Calculations on conduction-band electrons in RbAlN4H8 (space group P4/n, #85) with r2SCAN with spin–orbit coupling yield a thermopower S with 1e+18 carriers/cm³ at 600 K of -475 uV/K, a thermopower S with 1e+19 carriers/cm³ at 600 K of -280 uV/K and a thermopower S with 1e+20 carriers/cm³ at 600 K of -111 uV/K.
With HSE06 with spin–orbit coupling, we obtain for holes in AlV3O9 (space group C2/c) (remark: The holes are so heavy that they may hop rather than move in bands, which the calculation assumes) a thermopower S with 1e+18 carriers/cm³ at 600 K of 795 uV/K, a thermopower S with 1e+19 carriers/cm³ at 600 K of 597 uV/K, a thermopower S with 1e+20 carriers/cm³ at 600 K of 398 uV/K and a thermopower S with 1e+21 carriers/cm³ at 600 K of 195 uV/K.
With r2SCAN with spin–orbit coupling, we obtain for holes in Cu2CdSnTeSe3 (space group Cm) (remark: The undoped crystal's own electrons and holes change the coefficient by 10 μV/K or more up to 10¹⁹ per cm³ at 300 K, up to 10²⁰ at 600 K and up to 10²⁰ at 900 K, and the second set's often at heavier doping and lower temperature too. Those values, of which some even have their sign reversed, hang on the gap, and on giving electrons and holes the same relaxation time. r2SCAN usually makes a gap too narrow. HSE06 gives these bands a gap of 0.53 eV) a thermopower S with 1e+18 carriers/cm³ at 600 K of -68 uV/K, a thermopower S with 1e+19 carriers/cm³ at 600 K of 29 uV/K, a thermopower S with 1e+20 carriers/cm³ at 600 K of 207 uV/K and a thermopower S with 1e+21 carriers/cm³ at 600 K of 105 uV/K.